DFT results

crystal & space group & theory & cell volume V (hexagonal axes, 24 atoms) [Å³] & volume per atom [Å³] \\
\hline
YZnPO & R-3m & rMS-RPBEl & 401.0 & 16.71 \\